triclinic MnW$_{2}$Co$_{3}$Pt$_{3}$Ni$_{3}$ [P$\bar{1}$]; MACE-MPA-0 (machine-learned potential); unit cell volume: 157.2 Å³; number of atoms in the cell: 12
hexagonal MnPdSi [P$\bar{6}$2m]; DFT-r2SCAN; unit-cell volume: 128.6 Å³; number of formula units Z: 3; volume per atom: 14.29 Å³